Simulation summary

Task: estimate the r²SCAN result for orthorhombic Ta<sub>2</sub>CoB<sub>2</sub> [#71].
Answer: cell volume (Z = 2) 109.1 Å³ and volume per atom 10.91 Å³